We ran GAM on NbPt (space group Pm-3m) (remark: doubtful: the cell is unstable against strain in DFT) and found that its C11 is 99.69 GPa, its C12 is 251.3 GPa and its C44 is 73.03 GPa.